formula & space group & theory & relative contribution of polar optical phonons to electron scattering in the pure crystal at 300 K [%] & n-type power factor anisotropy at 300 K (AMSET, best-axis peak over worst-axis value at the same doping) & maximum n-type power factor along the best axis at 300 K (AMSET) [μW/(cm K²)] & electrical conductivity at an electron concentration of 10¹⁹ cm⁻³ and 300 K (AMSET) [S/cm] & electron mobility at n = 10¹⁹ cm⁻³ and 300 K (AMSET) [cm2/V·s] \\
\hline
GeSe$_{2}$ & Fdd2 & AMSET without the carriers' screening of phonons (r2SCAN's bands fitted to HSE06's, with spin-orbit coupling) & 94 & 2.0 & 9.2 & 12 & 8 \\